Calculated properties

According to r2SCAN, interfacial antimony impurity on silicon lattice sites, NiSi(100) on Si(111) (0.65×10¹⁴ per cm²) (remark: the contact is strongly strained; the reference site may not be converged; an idealized interface; this method failed its lab check) has a segregation energy relative to bulk silicon of -0.53 eV and an E(solute at interface) − E(solute in bulk NiSi) of -0.87 eV.

According to HSE06, the Be-on-Ga or Be-on-In substitutional defect at the interface of In₀.₂₅Ga₀.₇₅N on (0001) GaN (2.85×10¹⁴ per cm²) has an E(solute at interface) − E(solute in bulk GaN) of -0.24 eV, an E(solute at interface) − E(solute in bulk In₀.₂₅Ga₀.₇₅N) of 0.10 eV and a dopant energy in bulk In₀.₂₅Ga₀.₇₅N relative to bulk GaN of -0.35 eV.

At the r2SCAN level, Y substituting for Ti at the interface between C49-TiSi₂(010) and Si₀.₅Ge₀.₅(001) (0.81×10¹⁴ per cm²) (remark: an idealized interface; this method failed its lab check) shows a ΔE_seg from C49-TiSi₂ of -1.68 eV and a change in electron barrier height upon doping of 0.01 eV.

According to HSE06, Al-for-Ga substitution at the Pd/GaAs interface, Pd(001) on GaAs(001) (1.56×10¹⁴ per cm²) (remark: an idealized interface; the same calculation in r2SCAN failed its lab check on Si and Ge) has an E(solute at interface) − E(solute in bulk GaAs) of -0.22 eV.

According to HSE06, interfacial arsenic impurity on silicon lattice sites, Sc₃Si₅(112̄0) on Si(001) (1.12×10¹⁴ per cm²) (remark: an idealized interface; the same calculation in r2SCAN failed its lab check) has a segregation energy relative to bulk silicon of -1.40 eV, an E(solute at interface) − E(solute in bulk Sc₃Si₅) of -0.37 eV, an energy to move the dopant from the silicon interior to the Sc₃Si₅ interior of -1.02 eV and a change in electron barrier height upon doping of 0.07 eV.